DFT results

According to DFT-PBE, KTaO3 (Pm-3m) (remark: the highest of several) has a LO phonon at Γ of 759 cm⁻¹. According to revPBE, spinel ZnGa2O4 (remark: the highest of several) has a LO phonon at Γ of 611 cm⁻¹.